Computed values

Calculations on AuNb (Cmme) with DFT (r2SCAN) yield an ε″ (interband, 3 eV) of 15 and an ε″ (interband, 5 eV) of 9.9.
Calculations on Ta4W3Fe (Pmmm) with DFT (r2SCAN) yield a magnetization M of 0.00 μB per atom.
With r2SCAN+rVV10, we obtain for C2H12O4S (P2_1/c) a second-order elastic constant C46 of 0.3 GPa.
With DFT (PBEsol), we obtain for GaMg5 (R32) a ρλ along the c-axis of 10.33 10⁻¹⁶ Ω m².
Calculations on AsCsF3I (C2/m) with r2SCAN shifted to the HSE06 gap yield a direct-transition absorption onset at α = 1 × 10⁴ cm⁻¹ of 4.42 eV, a computed optical absorption onset relative to Eg of 0.23 eV, a direct-transition absorption onset at α = 10 × 10⁴ cm⁻¹ of 4.92 eV, a direct-transition absorption coefficient α(589 nm) of 0.00 per μm and a photovoltaic efficiency limit of a 0.5 μm film from direct optical transitions of 0.0 %.
With DFT (r2SCAN), we obtain for the (100) surface of CoPdP (P4/nmm) (ending in half a plane of CoPdP over CoPdP) a mean tensile surface stress (τ11 + τ22)/2 of 1.3 N/m.
With DFT (PBEsol), we obtain for Ag2Si2Y (I4/mmm) a B0 of 114 GPa.
Calculations on KSrAsO4·8H2O (I4_1md) with r2SCAN with spin–orbit coupling yield a spin-orbit-induced spin splitting in the valence band of 0.00 meV and a SOC-induced conduction-band spin splitting of 0.00 meV.